Calculated properties

According to DFT-PBEsol, Mo5Pt4 (I4/mmm) has a volume of the unit cell (Z = 2) of 270.8 Å³.
At the PBE+D3(BJ) level, AuGaCl4 (C2/m) shows a volume of the unit cell (12 atoms) of 281.2 Å³.
According to DFT-PBEsol, scheelite-type SrMoO4 (I41/a, no. 88) has a volume of the unit cell of 344.7 Å³, a number of atoms in the cell of 24 and a volume per atom of 14.36 Å³.
According to DFT-PBEsol, Cs2Cu2Cl3Br3 (Cm, no. 8) has a volume of the unit cell of 560.6 Å³ and a number of formula units Z of 2.
According to AM05, Ti2ZnN (P63/mmc) has a volume of the unit cell of 102.3 Å³, a number of atoms in the cell of 8 and a volume per atom of 12.79 Å³.
At the DFT-PBEsol level, the Ni-Ag-Al compound NiAgAl3 (R3m, no. 160) shows a volume of the unit cell (hexagonal axes, 15 atoms) of 222.7 Å³.
According to DFT (r2SCAN), PbGeSTe (Cm, no. 8) has a volume of the unit cell (16 atoms) of 451.2 Å³ and a volume per atom of 28.20 Å³.
At the CHGNet 0.3.0 (machine-learned potential) level, fcc Ru shows a volume of the unit cell of 55.88 Å³ and a number of atoms in the cell of 4.